First-principles data

Q: What does r²SCAN shifted to the HSE06 gap give for Cu2SrS2 in Pnma, no. 62?
A: The theoretical absorption onset energy minus bandgap is 0.10 eV, the photon energy at which the direct absorption coefficient reaches 10 μm⁻¹ is 2.86 eV, the direct contribution to the absorption coefficient at 589 nm is 1.1 per μm and the maximum theoretical PV efficiency for a 0.5-micrometer-thick absorber (direct absorption only) is 19.8 %.

Q: What does r²SCAN shifted to the HSE06 gap give for FeN in Pmmn, no. 59?
A: The theoretical absorption onset energy minus bandgap is 0.26 eV, the photon energy at which the direct absorption coefficient reaches 10 μm⁻¹ is 2.12 eV and the maximum theoretical PV efficiency for a 0.5-micrometer-thick absorber (direct absorption only) is 18.4 %.

Task: estimate the r²SCAN+rVV10 shifted to the HSE06 gap result for C10H10N8 in P21/c, no. 14.
Answer: theoretical absorption onset energy minus bandgap 0.03 eV, photon energy at which the direct absorption coefficient reaches 10 μm⁻¹ 2.19 eV, direct contribution to the absorption coefficient at 589 nm 0.00 per μm and maximum theoretical PV efficiency for a 0.5-micrometer-thick absorber (direct absorption only) 19.2 %

Task: estimate the r²SCAN shifted to the HSE06 gap result for ZrAg2F7 in C2/c, no. 15.
Answer: theoretical absorption onset energy minus bandgap 0.15 eV and photon energy at which the direct absorption coefficient reaches 10 μm⁻¹ 0.97 eV

Task: estimate the r²SCAN+rVV10 shifted to the HSE06 gap result for C20H14N2O8 in P-1, no. 2.
Answer: theoretical absorption onset energy minus bandgap 0.01 eV, photon energy at which the direct absorption coefficient reaches 10 μm⁻¹ 3.63 eV, direct contribution to the absorption coefficient at 589 nm 0.00 per μm and maximum theoretical PV efficiency for a 0.5-micrometer-thick absorber (direct absorption only) 10.1 %

Q: What does r²SCAN+U shifted to the HSE06 gap give for CoMg2Na3O6 in C2/m, no. 12?
A: The theoretical absorption onset energy minus bandgap is 0.04 eV, the photon energy at which the direct absorption coefficient reaches 10 μm⁻¹ is 2.35 eV, the direct contribution to the absorption coefficient at 589 nm is 0.00 per μm and the maximum theoretical PV efficiency for a 0.5-micrometer-thick absorber (direct absorption only) is 18.7 %.

Task: estimate the r²SCAN shifted to the HSE06 gap result for Ra3Cm2MoO9 in P-3m1, no. 164.
Answer: theoretical absorption onset energy minus bandgap 0.05 eV, photon energy at which the direct absorption coefficient reaches 10 μm⁻¹ 2.71 eV, direct contribution to the absorption coefficient at 589 nm 0.00 per μm and maximum theoretical PV efficiency for a 0.5-micrometer-thick absorber (direct absorption only) 10.9 %

Task: estimate the r²SCAN+rVV10 shifted to the HSE06 gap result for ordered Mg0.5Cd0.5Se in Cm, no. 8.
Answer: theoretical absorption onset energy minus bandgap 0.04 eV, photon energy at which the direct absorption coefficient reaches 10 μm⁻¹ 3.70 eV, direct contribution to the absorption coefficient at 589 nm 0.00 per μm and maximum theoretical PV efficiency for a 0.5-micrometer-thick absorber (direct absorption only) 11.2 %

Q: What does r²SCAN+U shifted to the HSE06 gap give for Sr3YCr2O8 in P1?
A: The theoretical absorption onset energy minus bandgap is 0.13 eV, the photon energy at which the direct absorption coefficient reaches 10 μm⁻¹ is 2.13 eV and the maximum theoretical PV efficiency for a 0.5-micrometer-thick absorber (direct absorption only) is 14.5 %.

Task: estimate the r²SCAN shifted to the HSE06 gap result for Ti2CrNa2Se6 in P-1, no. 2.
Answer: theoretical absorption onset energy minus bandgap 0.16 eV, photon energy at which the direct absorption coefficient reaches 10 μm⁻¹ 1.65 eV, direct contribution to the absorption coefficient at 589 nm 18 per μm and maximum theoretical PV efficiency for a 0.5-micrometer-thick absorber (direct absorption only) 28.4 %

Q: What does r²SCAN+U shifted to the HSE06 gap give for Li3Nb2VO6 in C2/m?
A: The theoretical absorption onset energy minus bandgap is 0.11 eV, the photon energy at which the direct absorption coefficient reaches 10 μm⁻¹ is 1.90 eV and the maximum theoretical PV efficiency for a 0.5-micrometer-thick absorber (direct absorption only) is 28.4 %.